Calculated properties

crystal, symmetry, system, functional, remark, result
LiIn(IO₃)₄, P1̄, conduction electrons, HSE06 + SOC, -, thermopower at 300 K for a doping level of 1e+18 cm⁻³ -572 uV/K; thermopower at 300 K for a doping level of 1e+19 cm⁻³ -374 uV/K; thermopower at 300 K for a doping level of 1e+20 cm⁻³ -186 uV/K; thermopower at 300 K for a doping level of 1e+21 cm⁻³ -50 uV/K
chalcopyrite MgSiN₂, -, conduction electrons, HSE06 + SOC, -, thermopower at 300 K for a doping level of 1e+18 cm⁻³ -379 uV/K; thermopower at 300 K for a doping level of 1e+19 cm⁻³ -191 uV/K; thermopower at 300 K for a doping level of 1e+20 cm⁻³ -57 uV/K
ScCu₄In, F4̄3m, holes, HSE06 + SOC, -, thermopower at 300 K for a doping level of 1e+18 cm⁻³ 20 uV/K; thermopower at 300 K for a doping level of 1e+19 cm⁻³ 21 uV/K; thermopower at 300 K for a doping level of 1e+20 cm⁻³ 30 uV/K; thermopower at 300 K for a doping level of 1e+21 cm⁻³ 55 uV/K
C₂H₆N₄NaO₄P, C2/c, conduction electrons, HSE06 + SOC, -, thermopower at 300 K for a doping level of 1e+18 cm⁻³ -584 uV/K; thermopower at 300 K for a doping level of 1e+19 cm⁻³ -386 uV/K; thermopower at 300 K for a doping level of 1e+20 cm⁻³ -193 uV/K; thermopower at 300 K for a doping level of 1e+21 cm⁻³ -47 uV/K
YWN3, C2/c, electrons, r²SCAN + SOC, -, thermopower at 300 K for a doping level of 1e+18 cm⁻³ -677 uV/K; thermopower at 300 K for a doping level of 1e+19 cm⁻³ -479 uV/K; thermopower at 300 K for a doping level of 1e+20 cm⁻³ -284 uV/K; thermopower at 300 K for a doping level of 1e+21 cm⁻³ -103 uV/K
CaAg₂V₄O₁₂, P4/nbm, conduction electrons, r²SCAN + SOC, "The electrons are so heavy that they may hop rather than move in bands, which the calculation assumes", thermopower at 300 K for a doping level of 1e+18 cm⁻³ -723 uV/K; thermopower at 300 K for a doping level of 1e+19 cm⁻³ -524 uV/K; thermopower at 300 K for a doping level of 1e+20 cm⁻³ -326 uV/K; thermopower at 300 K for a doping level of 1e+21 cm⁻³ -128 uV/K
BiCuO₂, P2₁/m, conduction electrons, HSE06 + SOC, -, thermopower at 300 K for a doping level of 1e+18 cm⁻³ -405 uV/K; thermopower at 300 K for a doping level of 1e+19 cm⁻³ -214 uV/K; thermopower at 300 K for a doping level of 1e+20 cm⁻³ -69 uV/K
AgAsSeO₆, P312, conduction electrons, HSE06 + SOC, -, thermopower at 300 K for a doping level of 1e+18 cm⁻³ -375 uV/K; thermopower at 300 K for a doping level of 1e+19 cm⁻³ -188 uV/K; thermopower at 300 K for a doping level of 1e+20 cm⁻³ -56 uV/K
SrSiTeO₆, P312, holes, r²SCAN + SOC, "The holes are so heavy that they may hop rather than move in bands, which the calculation assumes", thermopower at 300 K for a doping level of 1e+18 cm⁻³ 827 uV/K; thermopower at 300 K for a doping level of 1e+19 cm⁻³ 628 uV/K; thermopower at 300 K for a doping level of 1e+20 cm⁻³ 430 uV/K; thermopower at 300 K for a doping level of 1e+21 cm⁻³ 233 uV/K
LaInSe₂, Amm2, holes, HSE06 + SOC, -, thermopower at 300 K for a doping level of 1e+18 cm⁻³ 378 uV/K; thermopower at 300 K for a doping level of 1e+19 cm⁻³ 190 uV/K; thermopower at 300 K for a doping level of 1e+20 cm⁻³ 61 uV/K
K2ZnGe2O6, C2221, electrons, r²SCAN + SOC, -, thermopower at 300 K for a doping level of 1e+18 cm⁻³ -382 uV/K; thermopower at 300 K for a doping level of 1e+19 cm⁻³ -194 uV/K; thermopower at 300 K for a doping level of 1e+20 cm⁻³ -58 uV/K
AgZn₂InS₄, I4̄2m, conduction electrons, HSE06 + SOC, -, thermopower at 300 K for a doping level of 1e+18 cm⁻³ -281 uV/K; thermopower at 300 K for a doping level of 1e+19 cm⁻³ -112 uV/K; thermopower at 300 K for a doping level of 1e+20 cm⁻³ -30 uV/K
RbNaS, P4/nmm, holes, HSE06 + SOC, -, thermopower at 300 K for a doping level of 1e+18 cm⁻³ 608 uV/K; thermopower at 300 K for a doping level of 1e+19 cm⁻³ 411 uV/K; thermopower at 300 K for a doping level of 1e+20 cm⁻³ 230 uV/K; thermopower at 300 K for a doping level of 1e+21 cm⁻³ 95 uV/K
Sr₂Cu₂ZnO₂S₂, I4/mmm, holes, r²SCAN + SOC, -, thermopower at 300 K for a doping level of 1e+18 cm⁻³ 522 uV/K; thermopower at 300 K for a doping level of 1e+19 cm⁻³ 324 uV/K; thermopower at 300 K for a doping level of 1e+20 cm⁻³ 129 uV/K; thermopower at 300 K for a doping level of 1e+21 cm⁻³ 49 uV/K
Ca6Ge2NF, Fm-3m, holes, HSE06 + SOC, -, thermopower at 300 K for a doping level of 1e+18 cm⁻³ 359 uV/K; thermopower at 300 K for a doping level of 1e+19 cm⁻³ 181 uV/K; thermopower at 300 K for a doping level of 1e+20 cm⁻³ 77 uV/K; thermopower at 300 K for a doping level of 1e+21 cm⁻³ 27 uV/K
TaS₄, C2/c, holes, HSE06 + SOC, -, thermopower at 300 K for a doping level of 1e+18 cm⁻³ 614 uV/K; thermopower at 300 K for a doping level of 1e+19 cm⁻³ 416 uV/K; thermopower at 300 K for a doping level of 1e+20 cm⁻³ 221 uV/K; thermopower at 300 K for a doping level of 1e+21 cm⁻³ 59 uV/K
ThGa₂, P6/mmm, conduction electrons, r²SCAN + SOC, "The undoped crystal's own electrons and holes change the coefficient by 10 μV/K or more up to 10²¹ per cm³ at 300 K, up to 10²¹ at 600 K and up to 10²¹ at 900 K, and the second set's often at heavier doping and lower temperature too. Those values hang on the overlap, and on giving electrons and holes the same relaxation time. r2SCAN can close a real gap", thermopower at 300 K for a doping level of 1e+18 cm⁻³ -37 uV/K; thermopower at 300 K for a doping level of 1e+19 cm⁻³ -37 uV/K; thermopower at 300 K for a doping level of 1e+20 cm⁻³ -36 uV/K; thermopower at 300 K for a doping level of 1e+21 cm⁻³ -28 uV/K
LiAsF₆, R3̄, conduction electrons, r²SCAN + SOC, -, thermopower at 300 K for a doping level of 1e+18 cm⁻³ -514 uV/K; thermopower at 300 K for a doping level of 1e+19 cm⁻³ -318 uV/K; thermopower at 300 K for a doping level of 1e+20 cm⁻³ -140 uV/K; thermopower at 300 K for a doping level of 1e+21 cm⁻³ -38 uV/K
SrGe₄O₉, P321, holes, r²SCAN + SOC, "The holes are so heavy that they may hop rather than move in bands, which the calculation assumes", thermopower at 300 K for a doping level of 1e+18 cm⁻³ 801 uV/K; thermopower at 300 K for a doping level of 1e+19 cm⁻³ 603 uV/K; thermopower at 300 K for a doping level of 1e+20 cm⁻³ 404 uV/K; thermopower at 300 K for a doping level of 1e+21 cm⁻³ 200 uV/K
HfTiO4, P-1, holes, HSE06 + SOC, -, thermopower at 300 K for a doping level of 1e+18 cm⁻³ 656 uV/K; thermopower at 300 K for a doping level of 1e+19 cm⁻³ 458 uV/K; thermopower at 300 K for a doping level of 1e+20 cm⁻³ 269 uV/K; thermopower at 300 K for a doping level of 1e+21 cm⁻³ 125 uV/K
CsLi₂(NH₂)₃, Cmcm, holes, HSE06 + SOC, -, thermopower at 300 K for a doping level of 1e+18 cm⁻³ 589 uV/K; thermopower at 300 K for a doping level of 1e+19 cm⁻³ 392 uV/K; thermopower at 300 K for a doping level of 1e+20 cm⁻³ 203 uV/K; thermopower at 300 K for a doping level of 1e+21 cm⁻³ 60 uV/K
BaBiO₂I, Cmcm, conduction electrons, r²SCAN + SOC, -, thermopower at 300 K for a doping level of 1e+18 cm⁻³ -601 uV/K; thermopower at 300 K for a doping level of 1e+19 cm⁻³ -403 uV/K; thermopower at 300 K for a doping level of 1e+20 cm⁻³ -208 uV/K; thermopower at 300 K for a doping level of 1e+21 cm⁻³ -57 uV/K
Ca₃MoO₆, C2/m, holes, r²SCAN + SOC, "The holes are so heavy that they may hop rather than move in bands, which the calculation assumes", thermopower at 300 K for a doping level of 1e+18 cm⁻³ 815 uV/K; thermopower at 300 K for a doping level of 1e+19 cm⁻³ 617 uV/K; thermopower at 300 K for a doping level of 1e+20 cm⁻³ 418 uV/K; thermopower at 300 K for a doping level of 1e+21 cm⁻³ 221 uV/K
LaSeF, P6₃/mmc, holes, HSE06 + SOC, -, thermopower at 300 K for a doping level of 1e+18 cm⁻³ 492 uV/K; thermopower at 300 K for a doping level of 1e+19 cm⁻³ 301 uV/K; thermopower at 300 K for a doping level of 1e+20 cm⁻³ 141 uV/K; thermopower at 300 K for a doping level of 1e+21 cm⁻³ 41 uV/K
Li₂ZnGeO₄, Pmn2₁, conduction electrons, r²SCAN + SOC, -, thermopower at 300 K for a doping level of 1e+18 cm⁻³ -375 uV/K; thermopower at 300 K for a doping level of 1e+19 cm⁻³ -187 uV/K; thermopower at 300 K for a doping level of 1e+20 cm⁻³ -56 uV/K
K3Sb2(NO3)2F7, C2/m, electrons, HSE06 + SOC, -, thermopower at 300 K for a doping level of 1e+18 cm⁻³ -700 uV/K; thermopower at 300 K for a doping level of 1e+19 cm⁻³ -502 uV/K; thermopower at 300 K for a doping level of 1e+20 cm⁻³ -301 uV/K; thermopower at 300 K for a doping level of 1e+21 cm⁻³ -87 uV/K
Sr₃CaSe₄, Cmmm, conduction electrons, r²SCAN + SOC, -, thermopower at 300 K for a doping level of 1e+18 cm⁻³ -493 uV/K; thermopower at 300 K for a doping level of 1e+19 cm⁻³ -297 uV/K; thermopower at 300 K for a doping level of 1e+20 cm⁻³ -123 uV/K; thermopower at 300 K for a doping level of 1e+21 cm⁻³ -31 uV/K
NbFeSb half-Heusler, -, holes, r²SCAN + SOC, "The undoped crystal's own electrons and holes change the coefficient by 10 μV/K or more up to 10¹⁸ per cm³ at 600 K and up to 10¹⁹ at 900 K, and the second set's often at heavier doping and lower temperature too. Those values, of which some even have their sign reversed, hang on the gap, and on giving electrons and holes the same relaxation time. HSE06 gives these bands a gap of 1.25 eV", thermopower at 300 K for a doping level of 1e+18 cm⁻³ 676 uV/K; thermopower at 300 K for a doping level of 1e+19 cm⁻³ 478 uV/K; thermopower at 300 K for a doping level of 1e+20 cm⁻³ 283 uV/K; thermopower at 300 K for a doping level of 1e+21 cm⁻³ 112 uV/K
CaH₂P₂O₇, C2/c, holes, r²SCAN + SOC, "The holes are so heavy that they may hop rather than move in bands, which the calculation assumes", thermopower at 300 K for a doping level of 1e+18 cm⁻³ 763 uV/K; thermopower at 300 K for a doping level of 1e+19 cm⁻³ 565 uV/K; thermopower at 300 K for a doping level of 1e+20 cm⁻³ 367 uV/K; thermopower at 300 K for a doping level of 1e+21 cm⁻³ 172 uV/K
KAg₂SbS₄, I4̄2m, conduction electrons, r²SCAN + SOC, "The undoped crystal's own electrons and holes change the coefficient by 10 μV/K or more up to 10¹⁸ per cm³ at 900 K, and the second set's often at heavier doping and lower temperature too. Those values hang on the gap, and on giving electrons and holes the same relaxation time. r2SCAN usually makes a gap too narrow. HSE06 gives these bands a gap of 1.28 eV", thermopower at 300 K for a doping level of 1e+18 cm⁻³ -325 uV/K; thermopower at 300 K for a doping level of 1e+19 cm⁻³ -146 uV/K; thermopower at 300 K for a doping level of 1e+20 cm⁻³ -40 uV/K
CuPt-ordered InGaAs₂, R3m, conduction electrons, r²SCAN + SOC, "The undoped crystal's own electrons and holes change the coefficient by 10 μV/K or more up to 10¹⁸ per cm³ at 600 K and up to 10¹⁹ at 900 K, and the second set's often at heavier doping and lower temperature too. Those values hang on the gap, and on giving electrons and holes the same relaxation time. r2SCAN usually makes a gap too narrow. HSE06 gives these bands a gap of 0.38 eV", thermopower at 300 K for a doping level of 1e+18 cm⁻³ -96 uV/K; thermopower at 300 K for a doping level of 1e+19 cm⁻³ -41 uV/K
LiMgAsO₄, Pnma, holes, r²SCAN + SOC, -, thermopower at 300 K for a doping level of 1e+18 cm⁻³ 649 uV/K; thermopower at 300 K for a doping level of 1e+19 cm⁻³ 451 uV/K; thermopower at 300 K for a doping level of 1e+20 cm⁻³ 259 uV/K; thermopower at 300 K for a doping level of 1e+21 cm⁻³ 106 uV/K